## C13H12Br2N4OPb (space group P-1)
r2SCAN+rVV10 results
C24: -10.9 GPa
C25: 2.6 GPa
C26: -4.6 GPa
C34: -12.5 GPa
C35: 1.4 GPa
C36: -0.5 GPa

## AgZnVO<sub>4</sub> (space group I-4)
r²SCAN results
C11: 80.0 GPa
C12: 48.8 GPa
C13: 59.7 GPa
C33: 82.8 GPa
C44: 16.7 GPa
C66: 16.1 GPa